With r2SCAN+rVV10, we obtain for Hf₄Ba₅S₁₃ [I4/mmm] a shear modulus μ of 41 GPa and a Young's modulus of 103 GPa.

With r2SCAN, we obtain for IrLa₆O₁₂ [R3̄] a shear modulus μ of 52 GPa and a Young's modulus of 138 GPa.